Simulation summary

Calculations on CrCl2F4 in C2/m, monoclinic with r2SCAN+rVV10 yield a wavelength at the reflectance minimum of 520 nm and a minimum reflectance of the dip of 11 %.